DFT results

| formula | symmetry | system | theory | remark | result |
|---|---|---|---|---|---|
| MoWSe4 | Cmm2 | W-site Ni (Ni_W), Δμ at the growth limit of lowest defect ΔH_f | r2SCAN+rVV10 with HSE06 band edges | further charges may be stable | E_form at the VBM (q = +3) 2.91 eV; E_form at the VBM (q = +1) 2.09 eV; E_form at the VBM (q = 0) 2.50 eV; E_form at the VBM (q = -1) 2.94 eV; E_form at the VBM (q = -2) 4.29 eV; E_form at the VBM (q = -3) 5.56 eV |
| CaAl2Te4 | P4/nbm | Al on Te's site, in the growth that favours it most | r2SCAN+rVV10 with HSE06 band edges | - | E_form at the VBM (q = +3) 1.23 eV; E_form at the VBM (q = +2) 1.55 eV; E_form at the VBM (q = +1) 1.85 eV; E_form at the VBM (q = -1) 4.73 eV; E_form at the VBM (q = -2) 6.51 eV; E_form at the VBM (q = -3) 9.04 eV |
| potassium lanthanum sulfide | R-3m | La on the K site (La_K), Δμ at the growth limit of lowest defect ΔH_f | r2SCAN+rVV10 with HSE06 band edges | further charges may be stable | E_form at the VBM (q = +2) -5.08 eV; E_form at the VBM (q = +1) -2.01 eV; E_form at the VBM (q = 0) 1.33 eV |
| BeCd3Te4 | P-43m | Te-site F (F_Te), Δμ at the growth limit of lowest defect ΔH_f | r2SCAN+rVV10 with HSE06 band edges | - | E_form at the VBM (q = +1) 1.24 eV; E_form at the VBM (q = 0) 2.57 eV; E_form at the VBM (q = -1) 3.00 eV; E_form at the VBM (q = -2) 5.40 eV |
| orthorhombic perovskite calcium zirconium sulfide | - | missing Ca atom (V_Ca), Δμ at the growth limit of lowest defect ΔH_f | r2SCAN with HSE06 band edges | further charges may be stable | E_form at the VBM (q = +4) 0.22 eV; E_form at the VBM (q = +2) 0.63 eV; E_form at the VBM (q = 0) 2.19 eV; E_form at the VBM (q = -1) 3.26 eV; E_form at the VBM (q = -2) 3.56 eV |
| NaP15 | P-1 | P-site S (S_P), 2i site at (0.11, 0.91, 0.35), under the growth conditions most favorable for the defect | r2SCAN+rVV10 with HSE06 band edges | - | E_form at the VBM (q = +1) -0.36 eV; E_form at the VBM (q = 0) 1.16 eV; E_form at the VBM (q = -1) 2.87 eV |
| AlScTeO6 | P-31c | Al-site Si (Si_Al), Δμ at the growth limit of lowest defect ΔH_f | r2SCAN with HSE06 band edges | further charges may be stable | E_form at the VBM (q = +1) -1.99 eV |
| Cd4SeS3 | R3m | H interstitial (H_i), Δμ at the growth limit of lowest defect ΔH_f | r2SCAN+rVV10 with HSE06 band edges | further charges may be stable | E_form at the VBM (q = +1) 0.48 eV; E_form at the VBM (q = -1) 3.68 eV |
| CuAsO4 | C2/m | F on O's site, site 4i at 0.15 0 0.59, in equilibrium with the phases into which the crystal would decompose | r2SCAN+rVV10 with HSE06 band edges | further charges may be stable | E_form at the VBM (q = +1) -1.23 eV |
| chalcopyrite silver indium ditelluride | - | missing In atom (V_In), Δμ at the growth limit of lowest defect ΔH_f | r2SCAN+rVV10 with HSE06 band edges | further charges may be stable | E_form at the VBM (q = +1) 2.23 eV; E_form at the VBM (q = 0) 2.10 eV; E_form at the VBM (q = -1) 2.13 eV; E_form at the VBM (q = -2) 2.81 eV; E_form at the VBM (q = -3) 3.43 eV |
| C32H28F6N8O4Zn | P-1 | H vacancy, site 2i at 0.15 0.69 0.35, in equilibrium with the phases into which the crystal would decompose | r2SCAN+rVV10 with HSE06 band edges | further charges may be stable | E_form at the VBM (q = +1) 2.19 eV; E_form at the VBM (q = 0) 2.05 eV; E_form at the VBM (q = -1) 5.71 eV |
| CaMg(AsO4)F | C2/c | Li on Mg's site, in the growth that favours it most | r2SCAN with HSE06 band edges | further charges may be stable | E_form at the VBM (q = 0) 1.85 eV; E_form at the VBM (q = -1) 3.61 eV |
| K2NiF4-type ZrBa2S4 | - | Zr-site Al (Al_Zr), Δμ at the growth limit of lowest defect ΔH_f | r2SCAN+rVV10 with HSE06 band edges | The perfect crystal gains by a distortion that a defect or a carrier set off in another calculation, so it is probably unstable at 0 K, and these numbers are for the undistorted form | E_form at the VBM (q = +3) 1.68 eV; E_form at the VBM (q = +2) 1.24 eV; E_form at the VBM (q = 0) 1.43 eV; E_form at the VBM (q = -1) 1.86 eV |
| Cd2HgMgSe4 | I-42m | missing Cd atom (V_Cd), Δμ at the growth limit of lowest defect ΔH_f | r2SCAN+rVV10 with HSE06 band edges | further charges may be stable | E_form at the VBM (q = +4) 1.77 eV; E_form at the VBM (q = +3) 1.43 eV; E_form at the VBM (q = +2) 1.33 eV; E_form at the VBM (q = 0) 2.22 eV; E_form at the VBM (q = -1) 2.63 eV; E_form at the VBM (q = -2) 3.55 eV |
| germanium | - | Ni interstitial (Ni_i), Δμ at the growth limit of lowest defect ΔH_f | r2SCAN with HSE06 band edges | further charges may be stable | E_form at the VBM (q = +3) 2.93 eV; E_form at the VBM (q = +2) 2.17 eV; E_form at the VBM (q = 0) 2.02 eV |
| WScN3 | R3c | missing Sc atom (V_Sc), in equilibrium with the competing phases the host would decompose into | r2SCAN with HSE06 band edges | further charges may be stable | E_form at the VBM (q = +3) -1.00 eV; E_form at the VBM (q = +2) 0.57 eV; E_form at the VBM (q = +1) 2.35 eV; E_form at the VBM (q = -3) 7.71 eV |